{"formula": "Sr3GeSe4", "sg": "Pm-3m", "xc": "PBEsol", "cell volume V (8 atoms) [Å³]": 224.2}
{"formula": "WAsO4", "sg": "I41/a", "xc": "PET-OMAD-S (machine-learned potential)", "cell volume V [Å³]": 268.8, "number of formula units Z": 4}
{"formula": "alpha-MoO3", "sg": "Pnma", "xc": "vdW-DF-cx", "volume of the conventional unit cell [Å³]": 207.0, "number of atoms in the cell": 16}
{"formula": "CaPtH4", "sg": "Immm", "xc": "LDA", "volume of the unit cell [Å³]": 119.4, "number of atoms in the cell": 12}
{"formula": "C8H14CoO12", "sg": "P-1", "xc": "r2SCAN+U+rVV10", "unit-cell volume (Z = 1) [Å³]": 298.2}
{"formula": "VCo3", "sg": "Pm-3m", "xc": "MS-B86bl", "cell volume (4 atoms) [Å³]": 42.11}
{"formula": "LuF3", "sg": "P-3m1", "xc": "PBE+D3", "volume of the unit cell [Å³]": 56.73, "number of atoms in the cell": 4, "volume per atom [Å³]": 14.18}
{"formula": "Li2BeSiS4", "sg": "I-4", "xc": "r2SCAN+rVV10", "conventional cell volume (Z = 2) [Å³]": 281.6}
{"formula": "TaNiAgAl", "sg": "F-43m", "xc": "LDA", "volume of the unit cell [Å³]": 227.7, "number of atoms in the cell": 16, "volume per atom [Å³]": 14.23}
{"formula": "rock-salt YSb", "sg": "Fm-3m", "xc": "PW91", "cell volume V (Z = 4) [Å³]": 238.2}
{"formula": "Cd2GeSiO6", "sg": "R3", "xc": "r2SCAN", "unit cell volume (hexagonal axes) [Å³]": 324.9, "number of formula units Z": 3, "volume per atom [Å³]": 10.83}
{"formula": "zinc-blende TiSb", "xc": "r2SCAN", "cell volume (8 atoms) [Å³]": 243.2, "volume per atom [Å³]": 30.40}